Within r2SCAN, La5YAg4 (No. 123) is found to have a maximum ρλ over the transport axes of 78.9 ×10⁻¹⁶ Ω m².
a film of Sb2Te2Se(0001) [R-3m] on GaF3(01-12) [R-3c] was studied in r2SCAN+rVV10, where its work of separation W_sep equals 0.230 J/m2, its shortest nearest-neighbour distance across the interface equals 3.07 angstrom and its interfacial dipole equals -0.989 eV.
Within r2SCAN, ZnAl2O4 spinel (Fd-3m) is found to have a hole effective mass in the Fröhlich model of 2.2 mₑ and an electron Fröhlich mass of 0.38 mₑ.
Within HSE06 with spin–orbit coupling, p-type carriers in WO2(SeO3) (No. 9) is found to have a Seebeck coefficient S at room temperature and doping concentration 1e+18 cm⁻³ of 631 μV K⁻¹, a Seebeck coefficient S at room temperature and doping concentration 1e+19 cm⁻³ of 433 μV K⁻¹, a Seebeck coefficient S at room temperature and doping concentration 1e+20 cm⁻³ of 239 μV K⁻¹ and a Seebeck coefficient S at room temperature and doping concentration 1e+21 cm⁻³ of 72 μV K⁻¹.
Within r2SCAN+rVV10, BaInBrCl2 (No. 11) is found to have a hole effective mass mh* at 2° from the (100) normal of 1.4 mₑ, a b-axis hole effective mass of 5.8 mₑ and a hole band mass in a direction inclined at 2° to [001] of 7.9 mₑ.
EuPdTl2 (No. 63) was studied in r2SCAN, where its magnetic moment per atom equals 1.78 μB per atom.
Ba2LaAg5S6 (No. 12) was studied in r2SCAN (remark: without LO-TO splitting), where its highest phonon wavenumber at q = 0 (without LO–TO splitting) equals 317 cm^-1.
Within r2SCAN with spin–orbit coupling, Ba5In4Sb6 (No. 59) is found to have a spin-splitting energy ΔE (VB) of 0.00 meV, a linear spin-splitting coefficient for holes of 0.00 eV Å, a conduction-band spin splitting Δc of 0.00 meV and a k-linear conduction-band spin-splitting coefficient of 0.00 eV Å.
Within PBEsol, the (001) surface of Sc2Mo2C3 (C2/m) (10.3 Å film) is found to have a vacuum work function of 4.02 eV.
Within r2SCAN, Hf2Nb2WC5 (No. 160) (R3m site ordering, fraction of unlike pairs = 20%) is found to have a volume per atom of 11.5 Å³ per atom.
Pd2PtTeS5 (No. 8) was studied in HSE06+D3(BJ), where its volume per atom equals 18.2 Å³ per atom.
Neutral Po_Sr in Sr2MgPoO6 (No. 12) (30 atoms/cell) was studied in HSE06 (remark: doubtful), where its calculated largest gap near EF equals 1.490 eV.
N vacancy in Zn(N3)2 (P21/c) (site 4e at 0.41 0.57 0.82) was studied in HSE06, where its charge-state transition level (1+/0) referenced to the VBM equals 3.51 eV, its charge-state transition level (1+/0) under the CBM equals 1.39 eV, its charge-state transition level (0/1−) referenced to the VBM equals 4.18 eV and its charge-state transition level (0/1−) under the CBM equals 0.73 eV.
Cs_K in CsKZrS3 (No. 15) was studied in HSE06, where its charge-state transition level (2+/0) referenced to the VBM equals 0.74 eV and its charge-state transition level (2+/0) under the CBM equals 2.26 eV.
Tl3Sm2HoTe6 (No. 12) was studied in r2SCAN+rVV10, where its mean atoms-in-molecules (AIM) charge on Tl equals 0.50 e, its mean atoms-in-molecules (AIM) charge on Sm equals 1.74 e, its mean atoms-in-molecules (AIM) charge on Ho equals 1.77 e and its mean atoms-in-molecules (AIM) charge on Te equals -1.13 e.
CsRbSb2O4 (No. 5) was studied in r2SCAN, where its electron band mass equals 1.20 mₑ.